We ran r²SCAN on TiNi3SiGe in P-6m2, hexagonal (at 6 gigapascals) and found that its theoretical electronic band gap is 0.00 eV.
When a-As22Ge31S26Se21 is calculated with r2SCAN+rVV10 (remark: a learned potential made the glass; this method failed its lab check; its conductivities tend to be low), the thermal conductivity (Allen-Feldman, 300 K) is 0.188 W/m-K and the thermal diffusivity κ/(ρc) at 300 K is 0.129 mm²/s.
When Ti3TaN4 in Pm-3m, cubic is calculated with r²SCAN, the magnetization M is 0.00 μ_B/atom.
We ran r²SCAN on Ce3InS6 in P2_12_12, orthorhombic and found that its c-axis hole effective mass is 16 m_e.
We ran r²SCAN on dilute B substituting for P in MnCoP in Pnma, orthorhombic and found that its solution energy E_sol at solute saturation is 0.45 eV, its volume difference relative to the pure host is -4.6 Å³ per solute atom and its solute magnetic moment is -0.2 μ_B.
When YSc2P3 in P-3m1 is calculated with HSE06, the theoretical electronic band gap is 0.00 eV.
When Sc4Te5S in C2/m, monoclinic is calculated with r2SCAN+rVV10, the n(S 3p) per atom summed over filled states is 4.9 and the centre of gravity of the occupied S 3p states with respect to the Fermi energy is -4.62 eV.
When ScAs3Se6 in C2/c, monoclinic is calculated with r²SCAN, the theoretical minimum direct energy gap is 1.47 eV.
We ran r²SCAN on B2PSb in R3m, rhombohedral (+1% axial strain in the [11-20] direction) and found that its volume is 14.9 Å³/atom.
When C15H10N4O2 in P-1, triclinic is calculated with r2SCAN+rVV10, the effective mass of holes in a direction inclined at 17° to [10−1] is 7.5 m_e, the effective mass of holes in a direction inclined at 30° to [1−11] is 19 m_e and the effective mass of holes in a direction inclined at 18° to [110] is 33 m_e.
We ran r²SCAN on the (201) surface of SnNb5Se8 in C2/m (ending in half a plane of Sn over Se) and found that its tensile surface stress τ averaged over in-plane directions is 0.2 N/m.
When Ag2O in Ibam, orthorhombic is calculated with r²SCAN, the convex hull distance ΔE_hull is 16 meV/atom, the cohesive energy of the solid is 2.99 eV atom⁻¹ and the theoretical density is 7.76 g/cm³. In experiments on Ag2O (Pn-3m), the cohesive energy is 849.32 kJ/mol (enthalpy of atomisation at 298 K). In experiments on Ag2O (cubic, Pn-3m), the density is 7.22 g/cm³ (298 K).